First-principles data

Formula	Symmetry	Method	Remark	Magnetic moment per formula unit [μB]
NaAuS	Cmcm	r2SCAN+rVV10	-	0.00
CsNbBr3	P63/mmc	DFT-PBE	-	0.00
CaPb2AuO6	Cmmm	DFT-PBEsol	-	0.00
Rb(HF)F·H2O	P21	r2SCAN+rVV10	-	0.00
Y3Ni4In4	Immm	DFT-PBE	-	0.00
C14 YOs2	P63/mmc	DFT-r2SCAN	-	0.00
MgMn5Te6	P3m1	DFT-PBEsol	another spin order may be lower	24.85
CdZnSeS	P3m1	r2SCAN+rVV10	-	0.00
AuCrTe2	R-3m	HSE12s	other calculations of this phase find no net moment	3.0
Ga2TeSe	P-6m2	r2SCAN+rVV10	-	0.00
Mg2Si2As3P	C2	DFT-HSE06	-	0.00
SrNb2O5	P21	DFT-r2SCAN	-	0.00